DFT results

brannerite-type MgV$_2$O$_6$, vanadium antisite on the Mg site; r²SCAN with HSE06 band edges; ZPL energy for electron capture by the +2 charge state 2.13 eV; Franck–Condon shift for electron capture at charge +2 0.44 eV; average phonon energy for electron capture in charge state +2 78 meV; lower bound on the Huang–Rhys factor S for electron capture in charge state +2 5.6; classical barrier for electron capture by multiphonon emission at a center of charge +2 1.62 eV; photoluminescence peak energy for radiative recombination of a conduction-band electron with the defect in charge state +2 1.69 eV